Formula; Space group; Theory; Remark; Result
SiTi; Fm-3m, #225; RPBE; -; "volume of the unit cell (8 atoms) 135.5 Å³; volume per atom 16.94 Å³"
HgZn2Al3; P63/mmc; r²SCAN; -; "volume of the unit cell 201.4 Å³; number of formula units Z 2"
Cu2PtSc3; P2/m, #10; GGA-PBEsol; -; volume of the unit cell (6 atoms) 100.7 Å³
AlCd4GaPd2; P-6m2, #187; r²SCAN; -; volume of the unit cell (8 atoms) 147.3 Å³
Hf2IrPd; I4/mmm, #139; r²SCAN; -; "volume of the unit cell (Z = 2) 141.7 Å³; volume per atom 17.71 Å³"
Cu2GeTe4Zn; C2, #5; r²SCAN; -; "volume of the unit cell 435.0 Å³; number of atoms in the cell 16"
CsHg; P-1, #2; HSE06; -; "volume of the unit cell 422.7 Å³; number of atoms in the cell 8"
Mg2Sn2SSe3; Pmm2; GGA-PBEsol; -; "volume of the unit cell 184.4 Å³; number of formula units Z 1"
H4Mg2Pd; I4/mmm, #139; r²SCAN; -; "volume of the unit cell 127.5 Å³; number of atoms in the cell 14"
AgCdSb; F-43m; GGA-PBEsol; -; "volume of the unit cell 281.2 Å³; number of formula units Z 4"
InN5Sc2Y2; C2/m, #12; r²SCAN; -; volume of the unit cell (Z = 2) 260.4 Å³
CrFeO8P2; P21/m, #11; r²SCAN+U; -; "volume of the unit cell 265.2 Å³; number of formula units Z 2"
CaHfSe3; Pnma; r²SCAN; -; "volume of the unit cell 495.4 Å³; number of atoms in the cell 20; volume per atom 24.77 Å³"
AcBa2I2LaO4; Cm, #8; HSE06; -; "volume of the unit cell (Z = 4) 1085 Å³; volume per atom 27.13 Å³"
MnRu2Ge; Fm-3m; GGA-PBEsol; not the ground state; "volume of the unit cell 208.4 Å³; number of formula units Z 4"
Al6Mg11O32Ti6; C2/m, #12; HSE06; -; volume of the unit cell (Z = 2) 1135 Å³
EuF3Li; R-3c, #167; r²SCAN; -; "volume of the unit cell (hexagonal axes) 342.6 Å³; number of atoms in the cell 30"
N5Nb4; I4/m, #87; PET-MAD-S 1.6 (machine-learned potential); -; volume of the unit cell (18 atoms) 201.9 Å³
Cu2Ga4In; C2/m, #12; GGA-PBEsol; -; volume of the unit cell (Z = 2) 238.3 Å³
IrMn7; Fm-3m; r²SCAN; doubtful: the cell isn't fully relaxed; "volume of the unit cell 367.6 Å³; number of formula units Z 4"
Co2FeTa2V; C2/m, #12; GGA-PBEsol; -; "volume of the unit cell 153.2 Å³; number of formula units Z 2"
Cs; Im-3m, #229; r²SCAN, at 300 K with vibrations; -; "volume of the unit cell 262.1 Å³; number of atoms in the cell 2"
AgAu2Ga; P4/mmm, #123; GGA-PBEsol; -; "volume of the unit cell 67.43 Å³; number of atoms in the cell 4; volume per atom 16.86 Å³"
Al2AsGa2PSb2; C2, #5; PET-OMat-S (machine-learned potential); -; "volume of the unit cell 413.6 Å³; number of atoms in the cell 16; volume per atom 25.85 Å³"